Simulation summary

We ran r2SCAN on Ag₇Te₂S₂ (space group C2/m, No. 12) and found that its mean Bader basin volume (Ag) is 20.9 Å³, its mean Bader basin volume (Te) is 31.5 Å³ and its mean Bader basin volume (S) is 22.2 Å³.

We ran r²SCANh on Ga₈O₅(BO₄)(BO₃)₃ (space group Cm, No. 8) and found that its volume is 11.2 Å³ per atom.